ZrTi7N8 (space group Fm-3m), dilute F solute; DFT-PBEsol; N-site substitutional solution enthalpy of F: -3.31 eV; E_sol(F_N) at the solubility limit: 1.06 eV; ΔV per F-for-N substitution: 4.9 Å³